compound; symmetry; theory; remark; result
triclinic BiLi2Te3; P-1; DFT (r2SCAN); -; "volume of the unit cell 366.7 Å³; number of formula units Z 2"
Ca2CdSb2; Cmc21; DFT (r2SCAN); -; "unit cell volume 600.1 Å³; number of formula units Z 4"
tetragonal CrCsF3; P4/mbm; DFT-PBE; -; cell volume (10 atoms) 183.0 Å³
half-Heusler LuNiBi; F-43m; rev-vdW-DF2; -; "unit cell volume 261.8 Å³; number of formula units Z 4"
monoclinic BeO9Si4; Cc; hybrid DFT (HSE06); -; cell volume V (56 atoms) 762.7 Å³
tetragonal N3NiZr3; P4/mmm; DFT (r2SCAN); -; "cell volume 84.77 Å³; number of formula units Z 1; volume per atom 12.11 Å³"
tetragonal Ir4Ni3; I4/mmm; DFT-PBEsol; -; "cell volume (14 atoms) 176.2 Å³; volume per atom 12.59 Å³"
tetragonal B2Fe2Lu; I4/mmm; DFT-PBE; -; cell volume (10 atoms) 110.7 Å³
HfMn6Sn6; P6/mmm; DFT-PBEsol; -; conventional cell volume (13 atoms) 215.6 Å³
tetragonal AuBaP; I41md; DFT-PBE; -; "cell volume 311.2 Å³; number of atoms in the cell 12"
tetragonal Cu6S2Se; I4/mmm; PBEsol+U; -; "cell volume 263.5 Å³; number of atoms in the cell 18; volume per atom 14.64 Å³"
Nb2VCuAu; I4mm; DFT-PBEsol; doubtful: it relaxed to a cell whose proportions differ from the given one's by over 8%; "cell volume (10 atoms) 153.2 Å³; volume per atom 15.32 Å³"
cubic Cr2GaLu; Fm-3m; r2SCAN+rVV10; -; "volume of the conventional unit cell (Z = 4) 273.8 Å³; volume per atom 17.11 Å³"
hexagonal AsLi3; P63/mmc; r2SCANh; -; "unit cell volume 127.1 Å³; number of atoms in the cell 8; volume per atom 15.89 Å³"
moganite (SiO2); C2/c; DFT-PBE; -; "volume of the unit cell (Z = 12) 493.4 Å³; volume per atom 13.71 Å³"
alpha-BeCl2; -; rev-vdW-DF2; -; "conventional cell volume 260.7 Å³; number of atoms in the cell 12; volume per atom 21.72 Å³"
rhombohedral Au3KNa2PSb; R3m; hybrid DFT (HSE06); -; "volume of the conventional unit cell (hexagonal axes) 612.7 Å³; number of atoms in the cell 24; volume per atom 25.53 Å³"
Ti3Pt3Ge2Si; I-4m2; PET-OMat-S+D3(BJ) (machine-learned potential); -; "volume of the unit cell (Z = 2) 306.9 Å³; volume per atom 17.05 Å³"
MnFeCoNi9; Amm2; DFT-PBEsol; -; volume of the conventional unit cell (Z = 2) 255.2 Å³
tetragonal BaCu2O4; I41/a; DFT (r2SCAN); -; "cell volume V 371.8 Å³; number of atoms in the cell 28; volume per atom 13.28 Å³"
cubic MoTaW2; F-43m; DFT-PBEsol; -; "volume of the conventional unit cell 256.0 Å³; number of formula units Z 4"
Y2BiSbO8; Cmmm; r2SCAN+rVV10; -; "cell volume 329.4 Å³; number of atoms in the cell 24"
rhombohedral AlGaIn2Se6; R3m; PET-MAD-S 1.6+D3(BJ) (machine-learned potential); -; "cell volume V (hexagonal axes) 759.7 Å³; number of formula units Z 3"
trigonal CoCu3Ga6; P3m1; DFT (r2SCAN); -; "cell volume V (Z = 1) 143.5 Å³; volume per atom 14.35 Å³"
SrMgAl4; P6/mmm; DFT (r2SCAN); -; "unit cell volume 134.7 Å³; number of formula units Z 1; volume per atom 22.44 Å³"
orthorhombic Br2Cl4K2Os; Imm2; MACE-MPA-0 (machine-learned potential); -; "unit-cell volume (18 atoms) 539.7 Å³; volume per atom 29.99 Å³"
BaZnOS; P3m1; DFT (r2SCAN); -; "unit cell volume 85.72 Å³; number of atoms in the cell 4; volume per atom 21.43 Å³"
CsCl-type LaIn; Pm-3m; optB88-vdW; -; "volume of the conventional unit cell 61.48 Å³; number of atoms in the cell 2"
tetragonal Cu2RuZr3; P4/mmm; DFT (r2SCAN); -; "cell volume 104.0 Å³; number of atoms in the cell 6"
Hf3Mo2Si4; P212121; DFT (r2SCAN); -; cell volume (36 atoms) 577.8 Å³
Cu3MoN4; Pmn21; r2SCAN+rVV10; -; unit cell volume (16 atoms) 176.6 Å³
tetragonal Al6Co; I4/mmm; MEAM (force field); -; volume of the unit cell (Z = 2) 211.1 Å³